First-principles data

Calculations on tetragonal calcium cobalt copper germanide CaCoCuGe2 (I-4m2) with r2SCAN meta-GGA yield a resistivity times mean free path along worst axis of 22.1 ×10⁻¹⁶ Ω m².